{"compound": "LaSF", "space_group": "P4/nmm", "method": "PBEsol", "entropy at 298.15 K [J/(mol K)]": 87.69}
{"compound": "ZrAl2Si", "space_group": "I4/mmm", "method": "PBEsol", "entropy at 298.15 K [J/(mol K)]": 101.68}
{"compound": "rhombohedral Sr₂SbI", "space_group": "R3̄m", "method": "r2SCAN", "entropy at 298.15 K [J/(mol K)]": 195.32}
{"compound": "tetragonal strontium diazenide (SrN2)", "space_group": "I4/mmm", "method": "r2SCAN", "entropy at 298.15 K [J/(mol K)]": 71.85}
{"compound": "YScAs2", "space_group": "R-3m", "method": "r2SCAN", "entropy at 298.15 K [J/(mol K)]": 127.76}
{"compound": "trigonal magnesium tin nitride (MgSnN2)", "space_group": "P3m1", "method": "PET-OMAD-S (machine-learned potential)", "entropy at 298.15 K [J/(mol K)]": 73.40}
{"compound": "tetragonal ScCuOTe", "space_group": "P4/nmm", "method": "PBEsol", "entropy at 298.15 K [J/(mol K)]": 125.52}
{"compound": "rhombohedral yttrium scandate (YScO3)", "space_group": "R3c", "method": "r2SCAN", "entropy at 298.15 K [J/(mol K)]": 92.05}
{"compound": "trigonal Pb₂SnS₃", "space_group": "P3̄m1", "method": "PET-OMAD-S (machine-learned potential)", "entropy at 298.15 K [J/(mol K)]": 272.82}
{"compound": "rhombohedral PtCoO₂", "space_group": "R3̄m", "method": "PBEsol", "entropy at 298.15 K [J/(mol K)]": 67.68}
{"compound": "rhombohedral CdGaAsS", "space_group": "R3m", "method": "r2SCAN", "entropy at 298.15 K [J/(mol K)]": 135.08}
{"compound": "trigonal Hf₂O", "space_group": "P3̄m1", "method": "PBEsol", "entropy at 298.15 K [J/(mol K)]": 90.57}
{"compound": "tetragonal Au₂In", "space_group": "I4/mmm", "method": "PET-OMAD-S (machine-learned potential)", "entropy at 298.15 K [J/(mol K)]": 155.58}
{"compound": "tetragonal VMo₂", "space_group": "I4/mmm", "method": "PET-OMAD-S (machine-learned potential)", "entropy at 298.15 K [J/(mol K)]": 79.83}
{"compound": "rhombohedral sodium indate (NaInO2)", "space_group": "R3̄m", "method": "PBEsol", "entropy at 298.15 K [J/(mol K)]": 88.12}
{"compound": "2H-copper gallium oxide (CuGaO2)", "method": "PBEsol", "entropy at 298.15 K [J/(mol K)]": 84.60, "experiment": "CuGaO2 (R-3m): standard entropy = 83.3 J/(mol K) (298 K)"}
{"compound": "trigonal SrZn₂As₂", "space_group": "P3̄m1", "method": "PET-OMAD-S (machine-learned potential)", "entropy at 298.15 K [J/(mol K)]": 188.65}
{"compound": "AlB2-type MgB2", "space_group": "P6/mmm", "method": "PBEsol", "entropy at 298.15 K [J/(mol K)]": 34.80, "experiment": "standard entropy = 8.6 cal/(mol K) (298 K)"}
{"compound": "tetragonal NbMo₃", "space_group": "P4/mmm", "method": "PBEsol", "entropy at 298.15 K [J/(mol K)]": 112.64}
{"compound": "K2PtCl4", "space_group": "P4/mmm", "method": "PET-OMAD-S (machine-learned potential)", "entropy at 298.15 K [J/(mol K)]": 278.39}
{"compound": "GaAlAsSb", "space_group": "P3m1", "method": "PBEsol", "entropy at 298.15 K [J/(mol K)]": 134.20}
{"compound": "MgBe2P2", "space_group": "P-3m1", "method": "PBEsol", "entropy at 298.15 K [J/(mol K)]": 92.75}
{"compound": "tetragonal HfGeS", "space_group": "P4/nmm", "method": "PET-OMAD-S (machine-learned potential)", "entropy at 298.15 K [J/(mol K)]": 90.75}
{"compound": "GaB2NP2", "space_group": "P3m1", "method": "r2SCAN", "entropy at 298.15 K [J/(mol K)]": 72.66}